DFT results

When K2B2TeO6 (R-3m) is calculated with DFT-r2SCAN, the volumetric mass density is 3.66 g/cm3 and the cohesive energy of the solid is 5.02 eV atom⁻¹.
When La2MgPd2 (P4/mbm) is calculated with DFT-r2SCAN, the volumetric mass density is 6.82 g/cm3, the decomposition energy (negative if stable) is -4 meV atom⁻¹, the cohesive energy of the solid is 4.29 eV atom⁻¹ and the D(E_F) is 0.66 per eV per atom.